Calculated properties

| Formula | Space group | System | Functional | Remark | Result |
|---|---|---|---|---|---|
| hexagonal LiCdBO3 | No. 174 | - | r2SCAN | signs depend on the cell's orientation | piezoelectric coefficient d11 0.3 pC/N; piezoelectric coefficient d22 -4.4 pC/N |
| tetragonal CdIn2SiAs4 | No. 121 | hole carriers | HSE06 with spin–orbit coupling | - | peak τ-scaled power factor σS²/τ at room temperature under the constraint abs(S) ≥ 100 μV K⁻¹ 8.1 ×10¹⁰ W/(m K² s); peak τ-scaled power factor σS²/τ at 600 K under the constraint abs(S) ≥ 100 μV K⁻¹ 30 ×10¹⁰ W/(m K² s) |
| tetragonal CrPd5Sb | No. 123 | - | r2SCAN | - | magnetization M 0.00 Bohr magnetons per atom |
| Ti3Ni2Pd3 | Immm | - | r2SCAN | - | magnetization M 0.00 Bohr magnetons per atom |
| half-Heusler TiIrAs | F-43m | - | HSE06 | doubtful: it includes the strain energy of another functional's geometry | formation enthalpy -1.09 eV/atom |
| monoclinic Y3Au3Zn8 | No. 12 | - | r2SCAN | - | interband part of Im ε(ω) at a photon energy of 0.5 eV 90; interband part of Im ε(ω) at a photon energy of 0.75 eV 60; interband part of Im ε(ω) at a photon energy of 1 eV 42; interband part of Im ε(ω) at a photon energy of 1.25 eV 35; interband part of Im ε(ω) at a photon energy of 1.5 eV 31; interband part of Im ε(ω) at a photon energy of 2 eV 17 |
| α-B | R-3m | +2.4% biaxial strain in the (11-20) plane, other dimensions held | PET-OMAD-S (machine-learned potential) | - | E_strained − E_unstrained 13.25 meV atom⁻¹; mean in-plane stress σ∥ (positive = tensile) 11.68 GPa |
| orthorhombic NiFe3O6 | No. 65 | -3% strain applied along the [001] axis | r2SCAN | - | calculated band gap 0.00 eV |